{"compound": "PaCm2O6", "space_group": "Immm, #71", "method": "r2SCAN", "distance to the convex hull [meV per atom]": 0.0, "cohesive energy per atom [eV atom⁻¹]": 7.06, "density of states at the Fermi level [per eV per atom]": 0.25, "band value of the electronic specific heat coefficient [×10⁻⁴ k_B/K per atom]": 0.72, "D_calc [g/cm^3]": 11.31, "total magnetization [μB per formula unit]": 13}
{"compound": "Cu1 Sn4 Ti1", "space_group": "P4/mcc, #124", "method": "r2SCAN", "distance to the convex hull [meV per atom]": 147, "cohesive energy per atom [eV atom⁻¹]": 3.58, "density of states at the Fermi level [per eV per atom]": 0.46, "band value of the electronic specific heat coefficient [mJ/(mol K²)]": 6.48, "D_calc [g/cm^3]": 7.64, "energy of formation including the spin-orbit interaction [eV atom⁻¹]": 0.024}
{"compound": "Cu2 Sr1 Y1", "space_group": "P4/mmm, #123", "method": "r2SCAN", "distance to the convex hull [meV per atom]": 110, "cohesive energy per atom [eV atom⁻¹]": 3.50, "density of states at the Fermi level [per eV per atom]": 0.90, "band value of the electronic specific heat coefficient [mJ/(mol K²)]": 8.48, "D_calc [g/cm^3]": 5.33}
{"compound": "Ni9SnSb2", "space_group": "P4/mmm", "method": "r2SCAN", "distance to the convex hull [meV per atom]": 22, "cohesive energy per atom [eV atom⁻¹]": 4.29, "density of states at the Fermi level [per eV per atom]": 0.65, "band value of the electronic specific heat coefficient [mJ/(mol K²)]": 18.2, "D_calc [g/cm^3]": 9.81, "energy of formation including the spin-orbit interaction [eV atom⁻¹]": -0.105}
{"compound": "NbNi5Zn2", "space_group": "I4/mmm", "method": "r2SCAN", "distance to the convex hull [meV per atom]": 0.0, "cohesive energy per atom [eV atom⁻¹]": 4.35, "density of states at the Fermi level [per eV per atom]": 0.34, "band value of the electronic specific heat coefficient [mJ/(mol K²)]": 6.32, "D_calc [g/cm^3]": 9.08}
{"compound": "Cs2 Mn1 Te6 U2", "space_group": "C2/m, #12", "method": "r2SCAN+rVV10", "distance to the convex hull [meV per atom]": 62, "cohesive energy per atom [eV atom⁻¹]": 3.94, "density of states at the Fermi level [per eV per atom]": 0.18, "band value of the electronic specific heat coefficient [mJ/(mol K²)]": 4.6, "D_calc [g/cm^3]": 5.82}
{"compound": "SrMg6Si2", "space_group": "P4/mmm", "method": "r2SCAN", "distance to the convex hull [meV per atom]": 35, "cohesive energy per atom [eV atom⁻¹]": 2.57, "density of states at the Fermi level [per eV per atom]": 0.31, "band value of the electronic specific heat coefficient [mJ/(mol K²)]": 6.57, "D_calc [g/cm^3]": 2.36}
{"compound": "Cu1 Hf1 Zr1", "space_group": "P4/mmm, #123", "method": "r2SCAN", "distance to the convex hull [meV per atom]": 0.0, "cohesive energy per atom [eV atom⁻¹]": 5.46, "density of states at the Fermi level [per eV per atom]": 0.47, "band value of the electronic specific heat coefficient [mJ/(mol K²)]": 3.36, "D_calc [g/cm^3]": 9.75, "energy of formation including the spin-orbit interaction [eV atom⁻¹]": -0.144}
{"compound": "Cu1 Ge1 Tm1", "space_group": "P63/mmc, #194", "method": "r2SCAN", "distance to the convex hull [meV per atom]": 12, "density of states at the Fermi level [per eV per atom]": 0.26, "band value of the electronic specific heat coefficient [mJ/(mol K²)]": 1.80, "D_calc [g/cm^3]": 9.25}
{"compound": "Au4 Sc1 Zn3", "space_group": "P4/mmm, #123", "method": "r2SCAN", "distance to the convex hull [meV per atom]": 50, "cohesive energy per atom [eV atom⁻¹]": 3.18, "density of states at the Fermi level [per eV per atom]": 0.33, "band value of the electronic specific heat coefficient [mJ/(mol K²)]": 6.16, "D_calc [g/cm^3]": 12.89, "energy of formation including the spin-orbit interaction [eV atom⁻¹]": -0.420}
{"compound": "Ga1 Si1 Sr2", "space_group": "P21/m, #11", "method": "r2SCAN", "distance to the convex hull [meV per atom]": 12, "cohesive energy per atom [eV atom⁻¹]": 3.30, "density of states at the Fermi level [per eV per atom]": 0.52, "band value of the electronic specific heat coefficient [mJ/(mol K²)]": 4.84, "D_calc [g/cm^3]": 3.85}
{"compound": "B12 Ba1 Y1", "space_group": "Fm-3m, #225", "method": "r2SCAN", "distance to the convex hull [meV per atom]": 9, "cohesive energy per atom [eV atom⁻¹]": 6.23, "density of states at the Fermi level [per eV per atom]": 0.07, "band value of the electronic specific heat coefficient [mJ/(mol K²)]": 2.2, "D_calc [g/cm^3]": 4.07}
{"compound": "Al3 Si2 Tb2", "space_group": "C2/m, #12", "method": "r2SCAN", "distance to the convex hull [meV per atom]": 4, "density of states at the Fermi level [per eV per atom]": 0.28, "band value of the electronic specific heat coefficient [mJ/(mol K²)]": 4.55, "D_calc [g/cm^3]": 5.66}
{"compound": "Ga1 In1 Mg4 Pd2", "space_group": "P-6m2, #187", "method": "r2SCAN", "distance to the convex hull [meV per atom]": 26, "cohesive energy per atom [eV atom⁻¹]": 3.00, "density of states at the Fermi level [per eV per atom]": 0.31, "band value of the electronic specific heat coefficient [mJ/(mol K²)]": 5.92, "D_calc [g/cm^3]": 5.42}
{"compound": "Al6 Sc2 Y1", "space_group": "P6/mmm, #191", "method": "r2SCAN", "distance to the convex hull [meV per atom]": 57, "cohesive energy per atom [eV atom⁻¹]": 4.24, "density of states at the Fermi level [per eV per atom]": 0.35, "band value of the electronic specific heat coefficient [mJ/(mol K²)]": 7.47, "D_calc [g/cm^3]": 3.29}
{"compound": "Cu1 O6 Rh1 Te1", "space_group": "C2/c, #15", "method": "r2SCAN+U", "distance to the convex hull [meV per atom]": 79, "density of states at the Fermi level [per eV per atom]": 0.33, "band value of the electronic specific heat coefficient [mJ/(mol K²)]": 7.02, "D_calc [g/cm^3]": 6.47, "energy of formation including the spin-orbit interaction [eV atom⁻¹]": -0.950}
{"compound": "B2 Co4 Ta1", "space_group": "Cmmm, #65", "method": "r2SCAN", "distance to the convex hull [meV per atom]": 91, "cohesive energy per atom [eV atom⁻¹]": 5.87, "density of states at the Fermi level [per eV per atom]": 0.51, "band value of the electronic specific heat coefficient [mJ/(mol K²)]": 8.40, "D_calc [g/cm^3]": 10.54, "energy of formation including the spin-orbit interaction [eV atom⁻¹]": -0.267}
{"compound": "Ni5CuGa3", "space_group": "P63/mcm", "method": "r2SCAN", "distance to the convex hull [meV per atom]": 35, "cohesive energy per atom [eV atom⁻¹]": 4.25, "density of states at the Fermi level [per eV per atom]": 0.48, "band value of the electronic specific heat coefficient [mJ/(mol K²)]": 10.08, "D_calc [g/cm^3]": 9.00}
{"compound": "Si3 Ti3 V2", "space_group": "P63/mcm, #193", "method": "r2SCAN", "distance to the convex hull [meV per atom]": 0.0, "density of states at the Fermi level [per eV per atom]": 0.44, "band value of the electronic specific heat coefficient [mJ/(mol K²)]": 8.32, "D_calc [g/cm^3]": 4.79}
{"compound": "O6 Pt2 Y1", "space_group": "P-31m, #162", "method": "r2SCAN", "distance to the convex hull [meV per atom]": 97, "cohesive energy per atom [eV atom⁻¹]": 5.10, "density of states at the Fermi level [per eV per atom]": 0.57, "band value of the electronic specific heat coefficient [mJ/(mol K²)]": 12.15, "D_calc [g/cm^3]": 8.47, "energy of formation including the spin-orbit interaction [eV atom⁻¹]": -1.518}
{"compound": "Co2 Ga1 Hf2 In1 Ir2", "space_group": "P-4m2, #115", "method": "r2SCAN", "distance to the convex hull [meV per atom]": 0.0, "cohesive energy per atom [eV atom⁻¹]": 5.84, "density of states at the Fermi level [per eV per atom]": 0.28, "band value of the electronic specific heat coefficient [mJ/(mol K²)]": 5.36, "D_calc [g/cm^3]": 13.92, "energy of formation including the spin-orbit interaction [eV atom⁻¹]": -0.627}
{"compound": "La8As3TeSe4", "space_group": "R-3m", "method": "r2SCAN+rVV10", "distance to the convex hull [meV per atom]": 16, "cohesive energy per atom [eV atom⁻¹]": 5.61, "density of states at the Fermi level [per eV per atom]": 0.37, "band value of the electronic specific heat coefficient [mJ/(mol K²)]": 13.9, "D_calc [g/cm^3]": 6.29, "energy of formation including the spin-orbit interaction [eV atom⁻¹]": -2.089}
{"compound": "Zr3NiAl2N", "space_group": "Fd-3m", "method": "r2SCAN", "distance to the convex hull [meV per atom]": 0.0, "cohesive energy per atom [eV atom⁻¹]": 5.87, "density of states at the Fermi level [per eV per atom]": 0.27, "band value of the electronic specific heat coefficient [mJ/(mol K²)]": 4.55, "D_calc [g/cm^3]": 6.12}
{"compound": "Cm3AsSe2", "space_group": "Immm", "method": "r2SCAN+rVV10", "distance to the convex hull [meV per atom]": 0.0, "cohesive energy per atom [eV atom⁻¹]": 5.35, "density of states at the Fermi level [per eV per atom]": 0.47, "band value of the electronic specific heat coefficient [×10⁻⁴ k_B/K per atom]": 1.35, "D_calc [g/cm^3]": 10.7, "total magnetization [μB per formula unit]": 0.00}